Computed values

Zr3InC (space group Cmcm) / r2SCAN / net magnetic moment: 0.00 μB per formula unit